r²SCAN run on Be (space group P63/mmc) finished: cell volume V (2 atoms) = 15.81 Å³
r²SCAN run on yttrium magnesium silicide (YMg2Si2) (space group P4/mmm, no. 123) finished: unit-cell volume (Z = 1) = 100.7 Å³, volume per atom = 20.14 Å³
PBEsol run on ZnTi2Mo intermetallic (space group P4/mmm, no. 123) finished: unit cell volume (Z = 1) = 61.03 Å³, volume per atom = 15.26 Å³
PBEsol run on calcium nickel germanide (Ca3Ni7Ge2) (space group R-3m, no. 166) finished: unit cell volume (hexagonal axes, Z = 3) = 531.4 Å³, volume per atom = 14.76 Å³
Stillinger-Weber (force field) run on ZnCdSeTe (space group P3m1, no. 156) finished: volume of the unit cell = 111.3 Å³, number of formula units Z = 1
PET-OMAD-S (machine-learned potential) run on Pb3Sn3C4Ge2 (space group Pmm2, no. 25) finished: volume of the conventional unit cell (12 atoms) = 249.9 Å³, volume per atom = 20.83 Å³
r²SCAN run on lithium magnesium gallium silicide (LiMg4GaSi) (space group P4/mmm, no. 123) finished: cell volume V (Z = 1) = 135.2 Å³, volume per atom = 19.31 Å³
WC run on Sb4SiSe4S4 (space group Imm2, no. 44) finished: unit cell volume = 701.7 Å³, number of atoms in the cell = 26